compound & symmetry & system & theory & remark & net spin moment [μB/atom] \\
\hline
hexagonal TiCrC$_2$ & P6$_3$/mmc & - & r2SCAN meta-GGA & - & 0.0 \\
orthorhombic Nb$_3$Co$_3$Pt$_2$ & Pmm2 & fixed Mo$_3$Co$_3$Pt$_2$ cell & HSE06 hybrid DFT & - & 0.7 \\
trigonal ZrMo$_3$S$_5$Te$_3$ & P3m1 & - & r2SCAN+D3(BJ) & - & 0.1 \\
B2 TaRu & Pm-3m & - & r2SCAN meta-GGA & - & 0.3 \\
Cr8Tc & R-3 & - & r2SCAN meta-GGA & - & 0.0 \\
orthorhombic Co$_3$Pd$_4$Ni & Pmm2 & uniaxially strained by -0.5% along [010] & r2SCAN meta-GGA & - & 1.0 \\
CoNi2Ga2Ge & Cmcm & - & r2SCAN meta-GGA & - & 0.0 \\
hexagonal LaNiSb & P6$_3$/mmc & - & r2SCAN meta-GGA & - & 0.0 \\
hexagonal Sc$_3$Zr$_3$MnTe$_2$ & P-62m & - & r2SCAN meta-GGA & - & 0.0 \\
K2Ag2GeS4 & Fddd & - & r2SCAN+rVV10 & - & 0.0 \\
tetragonal YZrPb & P4/nmm & - & r2SCAN meta-GGA & - & 0.0 \\
NbGe & P213 & - & r2SCAN meta-GGA & - & 0.0 \\
VP2S6 & P1 & - & r2SCAN+rVV10 & - & 0.1 \\
monoclinic Cr$_2$GaC & C2/m & - & HSE06 hybrid DFT & - & 1.4 \\
cubic Fr$_2$RbYbF$_6$ & Fm-3m & - & r2SCAN meta-GGA & - & 0.1 \\
orthorhombic BaGd$_2$S$_4$ & Pnma & - & r2SCAN+rVV10 & - & 0.0 \\
Sr2Mg3In2 & C2/m & - & r2SCAN meta-GGA & - & 0.0 \\
monoclinic Sr$_6$CaMn$_4$O$_{13}$ & P2$_1$ & - & r2SCAN+U & - & 0.0 \\
orthorhombic ZrFeOs$_2$B$_2$ & Cmmm & ++− spin pattern & DFT (PBEsol) & - & 0.1 \\
orthorhombic Pr$_6$ZnN$_4$ & Cmcm & - & r2SCAN meta-GGA & 4f moments left out; the magnetic order is undecided & 0.0 \\
monoclinic CuInF$_5$ & C2/c & - & r2SCAN meta-GGA & - & 0.0 \\
triclinic SrCo$_2$SbF$_8$ & P-1 & - & r2SCAN+U & - & 0.4 \\
orthorhombic KLaPaS$_4$ & Imma & - & r2SCAN+rVV10 & - & 0.1 \\
NaTlRuBr6 & C2 & - & r2SCAN+rVV10 & - & 0.0 \\
hexagonal ScS & P6$_3$/mmc & - & DFT (PBEsol) & - & 0.0 \\
Pa2NHSe2 & Ibam & - & r2SCAN meta-GGA & - & 0.3 \\
orthorhombic Y$_3$Co & Pnma & - & r2SCAN meta-GGA & - & 0.0 \\
ordered Rb$_{0.5}$K$_{1.5}$MnF$_{6}$ & P$\bar{4}$m2 & - & r2SCAN+U & - & 0.0 \\
hexagonal Ti$_5$Sb$_3$N & P6$_3$/mcm & - & r2SCAN meta-GGA & - & 0.1 \\
monoclinic Ag$_4$Ni$_3$Sb$_2$O$_{10}$ & C2/m & - & r2SCAN+U & - & 0.0 \\
TiCoPtAl & F-43m & - & r2SCAN meta-GGA & - & 0.5 \\
Cs6SCl & C2/m & - & vdW-DF3-opt2 & - & 0.0 \\